Computed values

Q: What does PBEsol give for La3Y5ScGa6 (space group F222)?
A: The conventional cell volume (60 atoms) is 1550 Å³ and the volume per atom is 25.83 Å³.

Task: estimate the PBE result for monoclinic CsSrVO4 (space group P21/m).
Answer: conventional cell volume 303.9 Å³, number of formula units Z 2 and volume per atom 21.71 Å³

Q: What does rSCAN give for β-Fe2PO5 (remark: not the ground state)?
A: The conventional cell volume (32 atoms) is 356.2 Å³.

Q: What does PBEsol give for rhombohedral TaVCN (space group R3m)?
A: The conventional cell volume (hexagonal axes) is 118.0 Å³ and the number of formula units Z is 3.

Q: What does LDA+SOC give for tetragonal SnTe3 (space group P4/nmm)?
A: The conventional cell volume is 244.8 Å³ and the number of atoms in the cell is 8.

Task: estimate the r²SCAN+D3(BJ)-ATM result for monoclinic Cd5HgSe2Te4 (space group C2).
Answer: conventional cell volume 783.3 Å³ and number of formula units Z 2

Q: What does PBEsol give for pyrite-type IrO2?
A: The conventional cell volume (Z = 4) is 115.0 Å³.

Task: estimate the PBEsol result for orthorhombic Ca2Pb (space group Pnma).
Answer: conventional cell volume 368.7 Å³ and number of formula units Z 4

Task: estimate the r²SCAN+rVV10 result for Ba2MoO5 (space group Pnma).
Answer: conventional cell volume (32 atoms) 480.3 Å³

Task: estimate the optB88-vdW result for sudovikovite (PtSe2).
Answer: conventional cell volume 66.26 Å³ and number of formula units Z 1

Q: What does PBEsol give for monoclinic Mg5SnSTeSe4 (space group Cm)?
A: The conventional cell volume is 524.6 Å³ and the number of atoms in the cell is 24.

Task: estimate the r²SCAN+D3(BJ) result for VSn2Se6 (space group R-3) (remark: not the ground state; doubtful).
Answer: conventional cell volume (hexagonal axes) 653.0 Å³ and number of atoms in the cell 27

Task: estimate the PET-OMat-S+D3(BJ) (machine-learned potential) result for hexagonal Kr (space group P63/mmc).
Answer: conventional cell volume (2 atoms) 103.7 Å³

Task: estimate the PBEsol result for tetragonal CsBeAs (space group P4/nmm).
Answer: conventional cell volume (Z = 2) 152.3 Å³

Task: estimate the LC-ωPBE result for trigonal TlAlMo2O8 (space group P-3m1).
Answer: conventional cell volume (12 atoms) 201.2 Å³

Q: What does r²SCAN give for NaTlS2 (space group I41/amd)?
A: The conventional cell volume (Z = 4) is 363.5 Å³ and the volume per atom is 22.72 Å³.